Simulation summary

Crystal & Space group & Case & Theory & Remark & Result & experiment \\
\hline
Ca$_2$Au$_3$Al & Fmmm, orthorhombic & - & r2SCAN meta-GGA & - & states at the Fermi level 0.54 per eV per atom & - \\
VTc$_2$O$_9$ & Cmc2$_1$, orthorhombic & - & r2SCAN meta-GGA & - & mean field temperature 118 K; Curie Weiss temperature -113 K; magnon bandwidth 74 meV; fastest magnon speed 61 km/s & - \\
ZnAlPSe & R3m & Ni on Al's site & the study of a defect (r2SCAN, against HSE06's band edges) & - & defect's formation energy in mid-gap, under the growth that favours it 1.80 eV & - \\
C$_{18}$H$_{18}$Cl$_2$N$_2$ & P2$_1$/c, monoclinic & - & r2SCAN+rVV10 & - & electron density of states mass 7.1 m_e; effective density of conduction states at 300 K 4.7e+20 per cm³; distance to the next conduction band 0.00 eV; hole mass 5.9 m_e; hole density of states mass 6.1 m_e; effective density of valence states at 300 K 3.8e+20 per cm³ & - \\
a-AsS & - & - & r2SCAN+rVV10 & a learned potential made the glass; this method failed its lab check; its conductivities tend to be low & Allen-Feldman thermal conductivity (600 K) 0.180 W/(m K) & - \\
Hf4Ni15Ga & P4/mmm & - & r2SCAN meta-GGA & - & volume 12.3 Å³/atom & - \\
CaVP$_2$O$_7$ & P$\bar{1}$, triclinic & - & HSE06 hybrid DFT & - & theoretical band gap 4.23 eV & - \\
cotunnite HfO$_2$ & Pnma, orthorhombic & holes & HSE06 with spin–orbit coupling & - & highest power factor over relaxation time (300 K) 23 ×10¹⁰ W/(m K² s); highest power factor over relaxation time (600 K) 55 ×10¹⁰ W/(m K² s); highest power factor over relaxation time (900 K) 74 ×10¹⁰ W/(m K² s) & - \\
wurtzite GaN & P63mc & C on N's site next to Zn on Ga's site & HSE06 hybrid DFT & - & transition level above valence band (+4/-1) 0.79 eV; transition level below conduction band (+4/-1) 2.40 eV; transition level above valence band (-1/-2) 2.10 eV; transition level below conduction band (-1/-2) 1.09 eV & - \\
AlSbO$_4$ & I4$_1$md, tetragonal & - & r2SCAN meta-GGA & signs depend on the cell's orientation & piezoelectric strain coefficient (d15) -0.3 pC/N; piezoelectric strain coefficient (d31) 0.1 pC/N; piezoelectric strain coefficient (d33) -0.1 pC/N & - \\
Tl$_3$AuO$_6$ & P$\bar{1}$, triclinic & - & r2SCAN meta-GGA & - & states at Fermi level with spin-orbit coupling 0.02 per eV per atom & - \\
HfZr$_2$CrC$_4$ & P1, triclinic & chemically ordered, P1 & HSE03 & - & theoretical band gap 0.00 eV & - \\
MgNbNiIr & F$\bar{4}$3m, cubic & - & r2SCAN meta-GGA & - & interband ε2 (3 eV) 23; interband ε2 (5 eV) 9.1 & - \\
IrRh2In4 & R-3m & (10-11) surface, 7.7 Å film & DFT (PBEsol) & - & work function 4.15 eV & - \\
Ca$_2$Sc$_2$O$_5$ & P4/mmm, tetragonal & - & DFT (PBEsol) & - & lowest optical phonon at the zone centre (negative if imaginary) -134.4 cm⁻¹; mean electronic relative permittivity 4.423; long-wavelength refractive index (mean over directions) 2.103; birefringence (extraordinary less ordinary index) -0.055 & - \\
Sc4PdPt2Au & R-3m & - & r2SCAN meta-GGA & - & volume 18.2 Å³/atom & - \\
Ti$_5$FeCo$_6$ & Immm, orthorhombic & - & r2SCAN meta-GGA & - & mean Bader basin volume (Ti) 9.7 Å³; mean Bader basin volume (Fe) 12.5 Å³; mean Bader basin volume (Co) 15.8 Å³ & - \\
ordered Lu$_2$Se$_{1.5}$S$_{1.5}$ & Pmc2$_1$, orthorhombic & - & LAK & doubtful: it includes the strain energy of another functional's geometry & formation energy -2.04 eV/atom & - \\
Bi(0001) on TiO2(001) (anatase structure) & - & - & r2SCAN+rVV10 & - & spacing 2.57 Å & - \\
MgSeO4 & Pnma & - & r2SCAN meta-GGA & - & formation energy -1.56 eV/atom & MgSeO4 (phase not stated): formation enthalpy = -968.51 kJ/mol (298 K) \\
Ce$_2$PaS$_6$ & Immm, orthorhombic & - & r2SCAN meta-GGA & - & sizes of spin moments (with spin-orbit coupling, Ce) 0.58 μB & - \\
HfMnAs & Pnma & - & r2SCAN meta-GGA & - & states at the Fermi level 0.56 per eV per atom & - \\
CaMnSbO$_6$ & P$\bar{3}$1c, trigonal & - & r2SCAN+U & - & resistivity times mean free path along worst axis 75.8 ×10⁻¹⁶ Ω m²; spin polarisation of current 100 % & - \\
S & P3$_2$21, trigonal & under uniaxial strain of +1.5% in the [0001] direction & PET-OMat-S+D3(BJ) (machine-learned potential) & - & energy relative to the unstrained cell 2.022 meV/atom; uniaxial stress, positive in tension 1.848 GPa & - \\
4Hc-TaSe$_2$ & P6$_3$mc, hexagonal & - & r2SCAN+rVV10 & - & vibrational free energy (50 K) 30 meV/atom; vibrational free energy (100 K) 26 meV/atom; vibrational free energy (200 K) 7 meV/atom; vibrational free energy (298 K) -24 meV/atom; vibrational free energy (600 K) -160 meV/atom; vibrational free energy (1000 K) -399 meV/atom & - \\
NaHg5 & Cmmm & - & r2SCAN meta-GGA & - & colour CIELAB (L*) 78; colour CIELAB (a*) 1; colour CIELAB (b*) -10; colour CIELAB (C*) 10 & - \\
P6$_3$/mmc Ru$_2$B$_3$ (10$\bar{1}$0) on P6$_3$mc AlN (10$\bar{1}$0) & - & - & r2SCAN+rVV10 & this method failed a lab check: work of separation & work of separation 3.02 J/m² & - \\
Au$_6$GaBi & P4/mmm, tetragonal & - & r2SCAN meta-GGA & - & states at the Fermi level per eV per atom of its element (Au 5d) 0.10; states at the Fermi level per eV per atom of its element (Ga 4s) 0.071; states at the Fermi level per eV per atom of its element (Ga 4p) 0.46; states at the Fermi level per eV per atom of its element (Bi 6s) 0.010; states at the Fermi level per eV per atom of its element (Bi 6p) 0.75 & - \\
L12 Ni$_3$Si & - & - & BEEF-vdW & - & volume 10.9 Å³/atom & - \\
YMgPd$_2$Ga$_2$ & P$\bar{3}$m1, trigonal & - & r2SCAN meta-GGA & - & mean Bader basin volume (Y) 16.2 Å³; mean Bader basin volume (Mg) 5.7 Å³; mean Bader basin volume (Pd) 24.9 Å³; mean Bader basin volume (Ga) 19.1 Å³ & - \\
NbVCP & P-6m2 & - & r2SCAN meta-GGA & - & mean Bader charge (Nb) 1.54 e; mean Bader charge (V) 1.40 e; mean Bader charge (C) -1.78 e; mean Bader charge (P) -1.16 e & - \\
PdAu$_8$ & I4/mmm, tetragonal & (110)-oriented surface, d$_{slab}$ = 18.2 Å & r2SCAN meta-GGA & - & work function 5.17 eV & - \\